DFT results

With HSE06 hybrid DFT, we obtain for monoclinic MgZnSn$_2$P$_4$O$_{16}$ (space group C2/m) (under biaxial strain of -1.5% in the (001) plane) a calculated energy band gap of 4.90 eV.
Calculations on trigonal SnCdTe$_2$ (space group P3m1) with r²SCAN+rVV10 yield a calculated energy band gap of 0.30 eV.